First-principles data

formula  space group  case  method  calculated E_g [eV]
triclinic C7H12O4  P-1, triclinic  -  DFT-HSE06  5.58
trigonal europium yttrium sulfide EuY2S3  P-3m1, trigonal  -  DFT-HSE06  0.00
trigonal calcium magnesium vanadium iodide CaMgVI6  P312, trigonal  -  HSE06+D3  3.97
trigonal intermetallic LaMgNi2Ga2  P-3m1, trigonal  pressurized to 9 GPa  PBEsol+DMFT  0.00
rhombohedral ordered Mg0.5Cd0.5S  R3m, rhombohedral  -0.5% uniaxial deformation along [0001]  DFT-HSE06  2.98
Na4AuHCl2  P2/m  -  DFT-HSE06  2.69
orthorhombic palladium lead arsenide Pd3Pb2As  Cmc21, orthorhombic  -  DFT-r2SCAN  0.00
Hg2SnSTeSe  Cmcm  -  DFT-r2SCAN  0.00
orthorhombic manganese cobalt boride Mn3CoB2  Fmm2, orthorhombic  -  DFT-r2SCAN  0.00
trigonal radium iron ruthenium oxide RaFeRuO6  P312, trigonal  -  DFT-HSE06  1.50
hexagonal rubidium potassium copper arsenide Rb2K3CuAs2  P63/mmc, hexagonal  -  DFT-HSE06  0.81
FeSiO3  Pbca  -  HSEsol  3.07